DFT results

r2SCAN+U predicts that Mn$_{2}$ZnF$_{6}$ (space group P4$_{2}$/mnm, #136) has a shear modulus of 32 GPa and a Young's modulus of elasticity of 86 GPa.
r2SCAN+rVV10 gives C$_{6}$H$_{6}$AgClN$_{4}$O$_{4}$ (space group P$\bar{1}$, #2) a shear modulus of 10.5 GPa, a Young's modulus of elasticity of 27.5 GPa, a Poisson's ratio of 0.31, a mass density of 2.40 g/cc, an inverse volume compressibility of 14.6 GPa and a universal anisotropy factor A$_{U}$ of 12.
DFT-r2SCAN predicts that La2MgCu3Ge4 (space group P-4m2) has a shear modulus of 48.1 GPa, a Young's modulus of elasticity of 122 GPa, a Poisson's ratio of 0.27, a mass density of 6.82 g/cc, an inverse volume compressibility of 88.7 GPa and a universal anisotropy factor A$_{U}$ of 0.46.
DFT-r2SCAN predicts that Zr6CrAl2 (space group P-62m) has a shear modulus of 46.7 GPa, a Young's modulus of elasticity of 120 GPa, a Poisson's ratio of 0.28, a mass density of 5.75 g/cc, an inverse volume compressibility of 91.0 GPa and a universal anisotropy factor A$_{U}$ of 0.29.
r2SCAN+rVV10 gives tetragonal samarium lead telluride Sm2PbTe (space group I41/amd, No. 141) a shear modulus of 35 GPa and a Young's modulus of elasticity of 87 GPa.
DFT-r2SCAN predicts that AlB2-type HoB$_{2}$ has a shear modulus of 165 GPa, a Young's modulus of elasticity of 376 GPa, a Poisson's ratio of 0.14, a mass density of 8.69 g/cc, an inverse volume compressibility of 175 GPa and a universal anisotropy factor A$_{U}$ of 0.03. When it is measured, the density is 8.72 g/cm³ (hexagonal).
DFT-r2SCAN gives Fe$_{2}$Sr$_{3}$B$_{4}$C$_{4}$AsP (space group Pcca, #54) a shear modulus of 76 GPa and a Young's modulus of elasticity of 183 GPa.
DFT-r2SCAN gives Sn$_{2}$RhMg (space group Cmcm, #63) a shear modulus of 40.4 GPa, a Young's modulus of elasticity of 106 GPa, a Poisson's ratio of 0.31, a mass density of 7.44 g/cc, an inverse volume compressibility of 94.0 GPa and a universal anisotropy factor A$_{U}$ of 0.69.
DFT-r2SCAN predicts that GaFe$_{6}$B$_{2}$ (space group Immm, #71) has a shear modulus of 85 GPa.
r2SCAN+U+rVV10 gives Ti4NbO8 (space group Cm) a shear modulus of 73 GPa and a Young's modulus of elasticity of 178 GPa.
r2SCAN+U predicts that SnCrAlO$_{6}$ (space group P4$_{2}$nm, #102) has a shear modulus of 117 GPa, a Young's modulus of elasticity of 298 GPa, a Poisson's ratio of 0.28, a mass density of 5.39 g/cc, an inverse volume compressibility of 221 GPa and a universal anisotropy factor A$_{U}$ of 1.1.
r2SCAN+rVV10 predicts that (C$_{10}$H$_{6}$)(C$_{8}$H$_{4}$N$_{2}$) (space group P$\bar{1}$, #2) has a shear modulus of 5.5 GPa, a Young's modulus of elasticity of 14.4 GPa, a Poisson's ratio of 0.32, a mass density of 1.32 g/cc, an inverse volume compressibility of 10.2 GPa and a universal anisotropy factor A$_{U}$ of 17.
r2SCAN+rVV10 gives Rb$_{2}$Se$_{3}$ (space group Cmc2$_{1}$, #36) a shear modulus of 10.0 GPa, a Young's modulus of elasticity of 25.3 GPa, a Poisson's ratio of 0.26, a mass density of 4.10 g/cc, an inverse volume compressibility of 17.4 GPa and a universal anisotropy factor A$_{U}$ of 0.22.
r2SCAN+rVV10 gives Bi$_{3}$Te$_{2}$Se (space group P$\bar{3}$m1, #164) a shear modulus of 18.8 GPa, a Young's modulus of elasticity of 47.3 GPa, a Poisson's ratio of 0.26, a mass density of 7.98 g/cc, an inverse volume compressibility of 30.0 GPa and a universal anisotropy factor A$_{U}$ of 2.0.
DFT-r2SCAN gives Sc6SbAs3P2 (space group C2/m) a shear modulus of 57.9 GPa, a Young's modulus of elasticity of 143 GPa, a Poisson's ratio of 0.24, a mass density of 4.53 g/cc, an inverse volume compressibility of 90.2 GPa and a universal anisotropy factor A$_{U}$ of 0.45.
DFT-r2SCAN gives Ti$_{5}$Al$_{2}$N$_{3}$ (space group R$\bar{3}$m, #166) a shear modulus of 132 GPa, a Young's modulus of elasticity of 319 GPa, a Poisson's ratio of 0.21, a mass density of 4.51 g/cc, an inverse volume compressibility of 182 GPa and a universal anisotropy factor A$_{U}$ of 0.05.
r2SCAN+rVV10 predicts that BaSr3Ir2 (space group C2/m) has a shear modulus of 10.4 GPa, a Young's modulus of elasticity of 27.2 GPa, a Poisson's ratio of 0.31, a mass density of 5.67 g/cc, an inverse volume compressibility of 21.2 GPa and a universal anisotropy factor A$_{U}$ of 5.9.
DFT-r2SCAN gives WMoRh4 (space group C2/m) a shear modulus of 131 GPa, a Young's modulus of elasticity of 343 GPa, a Poisson's ratio of 0.31, a mass density of 13.4 g/cc, an inverse volume compressibility of 296 GPa and a universal anisotropy factor A$_{U}$ of 1.2.
DFT-r2SCAN predicts that Ni$_{4}$ZrHf$_{2}$Sb$_{4}$ (space group I$\bar{4}$2m, #121) has a shear modulus of 70.8 GPa, a Young's modulus of elasticity of 178 GPa, a Poisson's ratio of 0.25, a mass density of 8.88 g/cc, an inverse volume compressibility of 120 GPa and a universal anisotropy factor A$_{U}$ of 0.02.
r2SCAN+rVV10 gives bulk Janus 2H-MoSeS a shear modulus of 37.6 GPa, a Young's modulus of elasticity of 91.8 GPa, a Poisson's ratio of 0.22, a mass density of 5.95 g/cc, an inverse volume compressibility of 40.7 GPa and a universal anisotropy factor A$_{U}$ of 4.5.
DFT-r2SCAN gives TaCrSi4 (space group C2/m) a shear modulus of 144 GPa, a Young's modulus of elasticity of 347 GPa, a Poisson's ratio of 0.21, a mass density of 7.28 g/cc, an inverse volume compressibility of 196 GPa and a universal anisotropy factor A$_{U}$ of 1.6.
DFT-r2SCAN predicts that SnAs$_{2}$O$_{6}$ (space group P$\bar{3}$1m, #162) has a shear modulus of 58 GPa and a Young's modulus of elasticity of 150 GPa.
r2SCAN+U predicts that MoScO$_{2}$ (space group C2/c, #15) has a shear modulus of 64 GPa and a Young's modulus of elasticity of 167 GPa.
r2SCAN+rVV10 predicts that MnBaP (space group P4/nmm, #129) has a shear modulus of 20.2 GPa, a Young's modulus of elasticity of 50.4 GPa, a Poisson's ratio of 0.25, a mass density of 4.51 g/cc, an inverse volume compressibility of 31.9 GPa and a universal anisotropy factor A$_{U}$ of 1.7.
r2SCAN+rVV10 gives AuReTa$_{6}$ (space group Pm$\bar{3}$, #200) a shear modulus of 116 GPa and a Young's modulus of elasticity of 300 GPa.
DFT-r2SCAN predicts that WLa$_{2}$O$_{6}$ (space group P2$_{1}$2$_{1}$2$_{1}$, #19) has a shear modulus of 47.2 GPa, a Young's modulus of elasticity of 125 GPa, a Poisson's ratio of 0.32, a mass density of 6.92 g/cc, an inverse volume compressibility of 119 GPa and a universal anisotropy factor A$_{U}$ of 0.07.
DFT-r2SCAN predicts that B20 SnRh has a shear modulus of 62.6 GPa, a Young's modulus of elasticity of 166 GPa, a Poisson's ratio of 0.33, a mass density of 10.8 g/cc, an inverse volume compressibility of 160 GPa and a universal anisotropy factor A$_{U}$ of 0.01.
DFT-r2SCAN predicts that SnAu$_{2}$BaS$_{4}$ (space group Pban, #50) has a shear modulus of 13 GPa and a Young's modulus of elasticity of 34 GPa.
DFT-PBEsol gives V2Be3Zn (space group P63/mmc) a shear modulus of 124 GPa and a Young's modulus of elasticity of 297 GPa.
DFT-r2SCAN predicts that Al$_{6}$IrSi$_{2}$ (space group P$\bar{6}$2m, #189) has a shear modulus of 66.3 GPa, a Young's modulus of elasticity of 165 GPa, a Poisson's ratio of 0.25, a mass density of 4.75 g/cc, an inverse volume compressibility of 108 GPa and a universal anisotropy factor A$_{U}$ of 0.10.
DFT-r2SCAN gives B2 CuSc (space group Pm$\bar{3}$m, #221) a shear modulus of 45 GPa and a Young's modulus of elasticity of 116 GPa.
DFT-r2SCAN gives SnBa$_{2}$ (space group Pnma, #62) a shear modulus of 11.4 GPa, a Young's modulus of elasticity of 29.1 GPa, a Poisson's ratio of 0.27, a mass density of 4.90 g/cc, an inverse volume compressibility of 20.9 GPa and a universal anisotropy factor A$_{U}$ of 0.49.